First-principles data

## C6H2KN3O7 [P21/m, No. 11]
r2SCAN+rVV10 results
quadrupole coupling size (H): 0.191 MHz
highest NQR line (H): 0.144 MHz